First-principles data

According to diffusion Monte Carlo on cohesion (with LDA's fixed nodes, against r2SCAN+rVV10), body-centered cubic SeF6 has a change in cohesive energy on going from DFT to diffusion QMC of -0.12 eV per atom.
According to diffusion Monte Carlo on cohesion (with LDA's fixed nodes, against r2SCAN+rVV10), tetragonal Ca(PF6)2 (P-4m2) has a change in cohesive energy on going from DFT to diffusion QMC of -0.07 eV per atom.
At the diffusion Monte Carlo on cohesion (with LDA's fixed nodes, against r2SCAN) level, Cs3HSe2O8 phase III shows a change in cohesive energy on going from DFT to diffusion QMC of -0.02 eV per atom.
At the diffusion Monte Carlo on cohesion (with LDA's fixed nodes, against r2SCAN) level, orthorhombic BeSiN2 (Pna21) shows a change in cohesive energy on going from DFT to diffusion QMC of -0.02 eV per atom.
According to diffusion Monte Carlo on cohesion (with LDA's fixed nodes, against r2SCAN+rVV10), orthorhombic AlSiCN (Pmm2) has a change in cohesive energy on going from DFT to diffusion QMC of -0.13 eV per atom.
At the diffusion Monte Carlo on cohesion (with LDA's fixed nodes, against r2SCAN) level, rhombohedral Ba2CaC6O6N6 (R-3) shows a change in cohesive energy on going from DFT to diffusion QMC of -0.04 eV per atom.
At the diffusion Monte Carlo on cohesion (with LDA's fixed nodes, against r2SCAN) level, tetragonal Y2Be2SiO7 (P-42_1m) shows a change in cohesive energy on going from DFT to diffusion QMC of 0.03 eV per atom.